Computed values

rhombohedral Sc2O3 [R-3c], partner: Ag(111) by r2SCAN -> work of adhesion to Ag(111) by r2SCAN 0.56 J/m², wetting ratio with Ag(111) by r2SCAN 0.31, energy of the interface with Ag(111) by r2SCAN 1.69 J/m²